DFT results

NbMn2Pt3 [P4/mmm] / r2SCAN / energy above the convex hull: 9 meV/atom / cohesive energy Ec: 5.72 eV/atom / DOS at the Fermi level: 0.24 per eV per atom / band-structure Sommerfeld coefficient γ_band: 3.42 mJ/(mol K²) / theoretical density: 14.33 g cm⁻³ / formation energy with SOC: -0.719 eV/atom
F5O2Pd [P1, triclinic] / r²SCAN+rVV10 / energy above the convex hull: 0.0 meV/atom / cohesive energy Ec: 2.73 eV/atom / DOS at the Fermi level: 0.15 per eV per atom / band-structure Sommerfeld coefficient γ_band: 2.88 mJ/(mol K²) / theoretical density: 3.83 g cm⁻³
C3Co3Cr4Sc2 [C2/c, monoclinic] / r2SCAN / energy above the convex hull: 75 meV/atom / cohesive energy Ec: 5.10 eV/atom / DOS at the Fermi level: 0.68 per eV per atom / band-structure Sommerfeld coefficient γ_band: 19.1 mJ/(mol K²) / theoretical density: 6.12 g cm⁻³
Ga2NiPt9 [P4/mmm, tetragonal] / r2SCAN / energy above the convex hull: 40 meV/atom / cohesive energy Ec: 5.43 eV/atom / DOS at the Fermi level: 0.86 per eV per atom / band-structure Sommerfeld coefficient γ_band: 24.4 mJ/(mol K²) / theoretical density: 18.34 g cm⁻³ / formation energy with SOC: -0.290 eV/atom
Ga2Ge5La5 [C2/m, monoclinic] / r2SCAN / energy above the convex hull: 50 meV/atom / cohesive energy Ec: 4.58 eV/atom / DOS at the Fermi level: 0.46 per eV per atom / band-structure Sommerfeld coefficient γ_band: 13.1 mJ/(mol K²) / theoretical density: 6.49 g cm⁻³
ScPd2Ag [P4/mmm] / r2SCAN / energy above the convex hull: 64 meV/atom / cohesive energy Ec: 4.41 eV/atom / DOS at the Fermi level: 0.36 per eV per atom / band-structure Sommerfeld coefficient γ_band: 3.40 mJ/(mol K²) / theoretical density: 9.07 g cm⁻³
Ir3Si2Y3 [Pnma, orthorhombic] / r2SCAN / energy above the convex hull: 0.0 meV/atom / cohesive energy Ec: 6.49 eV/atom / DOS at the Fermi level: 0.46 per eV per atom / band-structure Sommerfeld coefficient γ_band: 8.72 mJ/(mol K²) / theoretical density: 9.71 g cm⁻³ / formation energy with SOC: -1.094 eV/atom
AlBa2In3Mg4 [P-4m2, tetragonal] / r2SCAN / energy above the convex hull: 58 meV/atom / cohesive energy Ec: 2.48 eV/atom / DOS at the Fermi level: 0.54 per eV per atom / band-structure Sommerfeld coefficient γ_band: 12.7 mJ/(mol K²) / theoretical density: 4.21 g cm⁻³
GaIr6Zn5 [Immm, orthorhombic] / r2SCAN / energy above the convex hull: 37 meV/atom / cohesive energy Ec: 4.67 eV/atom / DOS at the Fermi level: 0.47 per eV per atom / band-structure Sommerfeld coefficient γ_band: 13.4 mJ/(mol K²) / theoretical density: 15.81 g cm⁻³ / formation energy with SOC: -0.235 eV/atom
As3Ca2MgRh4 [P-4m2, tetragonal] / r2SCAN / energy above the convex hull: 39 meV/atom / cohesive energy Ec: 4.47 eV/atom / DOS at the Fermi level: 0.59 per eV per atom / band-structure Sommerfeld coefficient γ_band: 14.0 mJ/(mol K²) / theoretical density: 6.90 g cm⁻³
LaRuAsO [P4/nmm] / r2SCAN / energy above the convex hull: 0.0 meV/atom / cohesive energy Ec: 6.08 eV/atom / DOS at the Fermi level: 0.21 per eV per atom / band-structure Sommerfeld coefficient γ_band: 2.00 mJ/(mol K²) / theoretical density: 7.54 g cm⁻³
Ag3Sc5 [P4/mmm, tetragonal] / r2SCAN / energy above the convex hull: 25 meV/atom / cohesive energy Ec: 3.78 eV/atom / DOS at the Fermi level: 0.68 per eV per atom / band-structure Sommerfeld coefficient γ_band: 12.88 mJ/(mol K²) / theoretical density: 5.37 g cm⁻³
Cd2IrNa3O6 [C2/m, monoclinic] / r2SCAN / energy above the convex hull: 17 meV/atom / cohesive energy Ec: 3.84 eV/atom / DOS at the Fermi level: 0.08 per eV per atom / band-structure Sommerfeld coefficient γ_band: 2.2 mJ/(mol K²) / theoretical density: 6.53 g cm⁻³ / formation energy with SOC: -1.388 eV/atom
BiCoZr4 [P21/m, monoclinic] / r2SCAN / energy above the convex hull: 80 meV/atom / cohesive energy Ec: 5.23 eV/atom / DOS at the Fermi level: 0.81 per eV per atom / band-structure Sommerfeld coefficient γ_band: 11.46 mJ/(mol K²) / theoretical density: 7.90 g cm⁻³ / formation energy with SOC: -0.255 eV/atom
CuPdRhSc [Pmmm, orthorhombic] / r2SCAN / energy above the convex hull: 10 meV/atom / cohesive energy Ec: 5.03 eV/atom / DOS at the Fermi level: 0.46 per eV per atom / band-structure Sommerfeld coefficient γ_band: 4.36 mJ/(mol K²) / theoretical density: 9.02 g cm⁻³
AgTi5 [Cmmm, orthorhombic] / r2SCAN / energy above the convex hull: 64 meV/atom / cohesive energy Ec: 4.34 eV/atom / DOS at the Fermi level: 0.70 per eV per atom / band-structure Sommerfeld coefficient γ_band: 9.96 mJ/(mol K²) / theoretical density: 5.54 g cm⁻³
Se5Ti3 [P-1, triclinic] / r2SCAN / energy above the convex hull: 6 meV/atom / cohesive energy Ec: 4.67 eV/atom / DOS at the Fermi level: 0.46 per eV per atom / band-structure Sommerfeld coefficient γ_band: 8.72 mJ/(mol K²) / theoretical density: 5.26 g cm⁻³
BaSb2 [P21/m, monoclinic] / r²SCAN+rVV10 / energy above the convex hull: 0.0 meV/atom / cohesive energy Ec: 3.51 eV/atom / DOS at the Fermi level: 0.08 per eV per atom / band-structure Sommerfeld coefficient γ_band: 0.57 mJ/(mol K²) / theoretical density: 5.97 g cm⁻³ / formation energy with SOC: -0.907 eV/atom
B2Ca3Ni6Pd [R-3m, rhombohedral] / r2SCAN / energy above the convex hull: 0.0 meV/atom / cohesive energy Ec: 4.63 eV/atom / DOS at the Fermi level: 0.20 per eV per atom / band-structure Sommerfeld coefficient γ_band: 5.6 mJ/(mol K²) / theoretical density: 6.09 g cm⁻³
Al5Ba3SnSr2 [P-6m2, hexagonal] / r2SCAN / energy above the convex hull: 16 meV/atom / cohesive energy Ec: 3.24 eV/atom / DOS at the Fermi level: 0.32 per eV per atom / band-structure Sommerfeld coefficient γ_band: 8.1 mJ/(mol K²) / theoretical density: 4.07 g cm⁻³ / formation energy with SOC: -0.427 eV/atom
PaReAl2 [P21/m] / r2SCAN / energy above the convex hull: 6 meV/atom / cohesive energy Ec: 5.63 eV/atom / DOS at the Fermi level: 0.61 per eV per atom / band-structure Sommerfeld coefficient γ_band: 5.72 mJ/(mol K²) / theoretical density: 10.45 g cm⁻³ / formation energy with SOC: -0.339 eV/atom
BTaV [Pnma, orthorhombic] / r2SCAN / energy above the convex hull: 51 meV/atom / cohesive energy Ec: 6.93 eV/atom / DOS at the Fermi level: 0.54 per eV per atom / band-structure Sommerfeld coefficient γ_band: 3.84 mJ/(mol K²) / theoretical density: 11.22 g cm⁻³ / formation energy with SOC: -0.653 eV/atom
Ba5Sn2As [I4/mcm] / r2SCAN / energy above the convex hull: 77 meV/atom / cohesive energy Ec: 3.33 eV/atom / DOS at the Fermi level: 0.04 per eV per atom / band-structure Sommerfeld coefficient γ_band: 0.72 mJ/(mol K²) / theoretical density: 5.05 g cm⁻³ / formation energy with SOC: -0.884 eV/atom
AgGeY [P-62m, hexagonal] / r2SCAN / energy above the convex hull: 0.0 meV/atom / cohesive energy Ec: 4.34 eV/atom / DOS at the Fermi level: 0.10 per eV per atom / band-structure Sommerfeld coefficient γ_band: 0.72 mJ/(mol K²) / theoretical density: 7.22 g cm⁻³
Cr3FeNi12 [P4/mmm] / r2SCAN / energy above the convex hull: 23 meV/atom / cohesive energy Ec: 4.45 eV/atom / DOS at the Fermi level: 1.06 per eV per atom / band-structure Sommerfeld coefficient γ_band: 40.2 mJ/(mol K²) / theoretical density: 8.68 g cm⁻³
GaIr2Zn6 [C2/m, monoclinic] / r2SCAN / energy above the convex hull: 87 meV/atom / cohesive energy Ec: 3.09 eV/atom / DOS at the Fermi level: 0.30 per eV per atom / band-structure Sommerfeld coefficient γ_band: 6.48 mJ/(mol K²) / theoretical density: 11.27 g cm⁻³ / formation energy with SOC: -0.199 eV/atom
Cu2SrZn2 [C2/c, monoclinic] / r2SCAN / energy above the convex hull: 54 meV/atom / cohesive energy Ec: 2.64 eV/atom / DOS at the Fermi level: 0.42 per eV per atom / band-structure Sommerfeld coefficient γ_band: 4.95 mJ/(mol K²) / theoretical density: 5.88 g cm⁻³
Mg2Ru5Si2Sn [P4/mbm, tetragonal] / r2SCAN / energy above the convex hull: 75 meV/atom / cohesive energy Ec: 5.06 eV/atom / DOS at the Fermi level: 0.61 per eV per atom / band-structure Sommerfeld coefficient γ_band: 14.4 mJ/(mol K²) / theoretical density: 7.92 g cm⁻³ / formation energy with SOC: -0.305 eV/atom
Ge3Te4 [C2/m, monoclinic] / r²SCAN+rVV10 / energy above the convex hull: 65 meV/atom / cohesive energy Ec: 3.16 eV/atom / DOS at the Fermi level: 0.35 per eV per atom / band-structure Sommerfeld coefficient γ_band: 5.74 mJ/(mol K²) / theoretical density: 6.26 g cm⁻³ / formation energy with SOC: 0.007 eV/atom
Ag2Ga8Mg [C2/m, monoclinic] / r2SCAN / energy above the convex hull: 122 meV/atom / cohesive energy Ec: 2.67 eV/atom / DOS at the Fermi level: 0.31 per eV per atom / band-structure Sommerfeld coefficient γ_band: 8.1 mJ/(mol K²) / theoretical density: 6.16 g cm⁻³
Co2CrZn [P4/mmm, tetragonal] / r2SCAN / energy above the convex hull: 163 meV/atom / cohesive energy Ec: 3.48 eV/atom / DOS at the Fermi level: 0.55 per eV per atom / band-structure Sommerfeld coefficient γ_band: 5.16 mJ/(mol K²) / theoretical density: 8.32 g cm⁻³
CrGe4Ni15 [P4/mmm, tetragonal] / r2SCAN / energy above the convex hull: 11 meV/atom / cohesive energy Ec: 4.62 eV/atom / DOS at the Fermi level: 0.58 per eV per atom / band-structure Sommerfeld coefficient γ_band: 27.2 mJ/(mol K²) / theoretical density: 9.23 g cm⁻³